Crystal	Symmetry	Theory	Result
C₆H₂Cl₄	P2₁/c	r²SCAN+rVV10	hole effective mass along a 1.7 m0
NbS₂Br₂	C2/m	r²SCAN+rVV10	effective hole mass m_h parallel to [101] 1.4 m0; m_h* along b 4.9 m0; hole mass m_h at 4 degrees from [101̄] 10 m0
TmPS	Pnma	r2SCAN meta-GGA	hole effective mass along a 0.17 m0; m_h* along b 0.31 m0; effective mass of holes in the c direction 20 m0
Ba₆La₂Ga₄O₁₅	Cc	r2SCAN meta-GGA	hole effective mass at 5° from the normal to the bc plane 3.5 m0; m_h at 5° to [001] 6.3 m0; m_h* along b 17 m0
C16H14O2S	P-1	r²SCAN+rVV10	m_h* along b 2.4 m0
YMgNpO₆	P3̄1c	r2SCAN meta-GGA	hole effective mass m_h* in the (001) plane 5.5 m0; effective mass of holes in the c direction 1.6 m0
Li₂CrV₃O₈	C2/c	r²SCAN+U	m_h at 5° to [001] 1.4 m0; hole effective mass at 5° from the normal to the bc plane 11 m0; m_h* along b 21 m0
RuAsSe	P2₁/c	r2SCAN meta-GGA	m_h at 11° to [100] 0.55 m0; m_h* along b 1.4 m0; m_h* (11° from c*) 3.6 m0